DFT results

- stannite CdCu₂SiTe₄, (110) biaxial strain, ε = +2.4%: DFT-HSE06 out-of-plane strain ε⊥ for the (110) orientation -1.740 %